Computed values

compound, space group, method, electronic permittivity, refractive index, birefringence, reflectance below the gap, electronic polarisability [Å³ per formula unit]
hexagonal nickel(II) selenide, No. 194, HSE06, 13.2, 3.64, 0.038, 0.324, 6.19